r²SCAN+rVV10 run on Sr2HgO2I2 (space group C2/m) finished: free path beyond which half of the heat is carried at 300 K by the Boltzmann equation in r2SCAN = 9.5 nm, mean lattice thermal conductivity with one isotope of each element at 300 K by the Boltzmann equation in r2SCAN = 1.86 W/(m K), share of the heat-carrying phonons' scattering that is by four-phonon collisions at 300 K by the Boltzmann equation in r2SCAN = 11 %, lattice thermal conductivity in its best direction at 300 K by the Boltzmann equation in r2SCAN = 2.35 W/(m K)
r2SCAN run on La2O2Se (space group P-3m1), temperature: 300 finished: free path beyond which half of the heat is carried at 300 K by the Boltzmann equation in r2SCAN = 41.7 nm